Calculated properties

formula; space group; theory; result
tetragonal Ta₄FeRh; P4/mcc, tetragonal; SevenNet-0 (machine-learned potential); "unit cell volume (12 atoms) 197.1 Å³; volume per atom 16.42 Å³"
Zr9SiTe15; P3m1; DFT-r2SCAN; "conventional cell volume (25 atoms) 768.8 Å³; volume per atom 30.75 Å³"